Simulation summary

According to vdW-DF-cx, rhombohedral BiAlCl6 (R-3) has a volume of the unit cell (hexagonal axes, 24 atoms) of 574.4 Å³.

According to r2SCAN+rVV10, monoclinic CaY2HfTe6 (C2/m) has a unit cell volume (Z = 4) of 1350 Å³ and a volume per atom of 33.75 Å³.

At the r2SCAN+rVV10 level, trigonal RbBaAlF6 (P3m1) shows a cell volume V of 124.4 Å³ and a number of formula units Z of 1.

According to PBEsol, tetragonal TiMoIr4Ag2 (P-4m2) has a volume of the unit cell (8 atoms) of 117.9 Å³.

At the r2SCAN level, CaZrF6 (R-3) shows a volume of the conventional unit cell (hexagonal axes, Z = 3) of 465.7 Å³.

At the PBE level, monoclinic BiAs (C2/m) shows a unit cell volume of 235.4 Å³ and a number of atoms in the cell of 8.

According to HSE06, monoclinic La4YSi2O12 (Cm) has a cell volume of 525.1 Å³ and a number of formula units Z of 2.

According to HSE06+D3(BJ), Zr3SeTe5 (P3m1) has a unit cell volume of 244.2 Å³ and a number of formula units Z of 1.

At the PBE level, cubic In4As3P (P-43m) shows a volume of the conventional unit cell of 230.5 Å³, a number of atoms in the cell of 8 and a volume per atom of 28.82 Å³.

At the PBEsol level, monoclinic K3TaNb2O9 (Cm) shows a unit cell volume of 383.2 Å³ and a number of atoms in the cell of 30.

At the HSE06+D3(BJ) level, monoclinic SnVS4 (P2/m) (remark: doubtful: the cell isn't fully relaxed) shows a volume of the unit cell (Z = 1) of 116.9 Å³.

At the r2SCAN level, hexagonal LiMgB4 (P6/mmm) shows a unit-cell volume of 55.62 Å³ and a number of atoms in the cell of 6.

According to PBEsol, monoclinic Nb5V2 (C2/m) has a cell volume V of 227.9 Å³ and a number of formula units Z of 2.

According to r2SCAN+rVV10, Li2HfTe3 (C2/m) has a unit cell volume (Z = 4) of 613.0 Å³ and a volume per atom of 25.54 Å³.

According to AM05, tetragonal Rb2NaZrOF5 (I4mm) has a volume of the conventional unit cell (20 atoms) of 343.2 Å³.

At the r2SCAN level, tetragonal Y2Au4ZnGa3 (P-4m2) shows a cell volume V of 195.1 Å³ and a number of formula units Z of 1.

According to HSE06, rhombohedral Ag5In (R32) has a unit cell volume (hexagonal axes, Z = 3) of 329.2 Å³ and a volume per atom of 18.29 Å³.

According to MACE-MPA-0 (machine-learned potential), Sn3SiGe4 (P-43m) has a unit-cell volume (8 atoms) of 214.6 Å³.

At the MACE-MPA-0 (machine-learned potential) level, hexagonal Nb3PbO6 (P6_322) shows a cell volume V (Z = 2) of 291.6 Å³ and a volume per atom of 14.58 Å³.

At the PBE+D3(BJ) level, HfSTe (P3m1) shows a unit cell volume of 75.35 Å³, a number of formula units Z of 1 and a volume per atom of 25.12 Å³.

According to r2SCAN, orthorhombic La2(CN2)NCl (Cmmm) has a volume of the unit cell of 511.0 Å³ and a number of atoms in the cell of 28.

According to PBEsol, PrScAgZn (P4mm) has a unit cell volume (4 atoms) of 83.07 Å³.

At the MS2 level, NbO-type MoN shows a unit cell volume (6 atoms) of 68.48 Å³.

According to r2SCAN+D4, LaAsP4 (P21/m) has a volume of the unit cell of 272.3 Å³ and a number of formula units Z of 2.

According to PBEsol, monoclinic Li6S2HCl (C2) has a cell volume V of 334.1 Å³ and a number of formula units Z of 2.

At the PBE level, rhombohedral Gd2CSe (R-3m) shows a unit cell volume (hexagonal axes) of 251.9 Å³ and a number of formula units Z of 3.

At the r2SCAN level, orthorhombic Y4Cu5As8 (Amm2) shows a unit cell volume of 622.2 Å³, a number of atoms in the cell of 34 and a volume per atom of 18.30 Å³.

According to r2SCAN+rVV10, Cs2Te2 (Pbam) has a unit-cell volume of 350.0 Å³ and a number of formula units Z of 2.

According to PET-OMAD-S (machine-learned potential), MgZn3Se3Te (P3m1) has a unit-cell volume of 197.8 Å³, a number of formula units Z of 1 and a volume per atom of 24.72 Å³.

At the r2SCAN+rVV10 level, Ba2P2S6 (R-3m) shows a volume of the conventional unit cell (hexagonal axes) of 742.8 Å³, a number of atoms in the cell of 30 and a volume per atom of 24.76 Å³.

According to PBEsol, Y2C electride (R-3m) has a unit cell volume (hexagonal axes, 9 atoms) of 199.6 Å³ and a volume per atom of 22.18 Å³.

At the HSE06 level, tetragonal Nb2VCr (P4/mmm) shows a cell volume V (4 atoms) of 60.10 Å³.